Calculated properties

Calculations on SrLaY2Ru in P4/mmm with r2SCAN yield a V/N of 34.6 Å3/atom. Calculations on MgCu2HfTe4 in I-42m (-3% biaxial strain in the (001) plane) with r²SCAN+D3(BJ) yield a V/N of 28.7 Å3/atom. With LDA, we obtain for AlCuPt in Imma, orthorhombic a V/N of 12.9 Å3/atom. With r2SCAN, we obtain for Fe2GaW in Fm-3m, cubic a V/N of 12.9 Å3/atom. With r2SCAN, we obtain for Cu5O4Y in P2/c, monoclinic a V/N of 13.2 Å3/atom. Calculations on O4TiV in Pm, monoclinic with r²SCAN+U yield a V/N of 11.3 Å3/atom. Calculations on O9Sr3Ta2Ti in P-3m1, trigonal with HSE06 yield a V/N of 12.7 Å3/atom. With PET-MAD-S 1.6 (machine-learned potential), we obtain for Zr4PdPt3Ge4 in P-43m a V/N of 19.6 Å3/atom. With LDA, we obtain for CaPbF4 in P4/mmm a V/N of 14.4 Å3/atom. Calculations on beryllium selenide in P4/nmm, tetragonal (uniaxial [100] strain of +0.5%) with rVV10 yield a V/N of 19.0 Å3/atom. With r²SCAN+rVV10, we obtain for AuS5SbTa in C2/m, monoclinic a V/N of 21.8 Å3/atom. Calculations on Nb2TaMo in Pmmm with PET-OMAD-S (machine-learned potential) yield a V/N of 16.9 Å3/atom.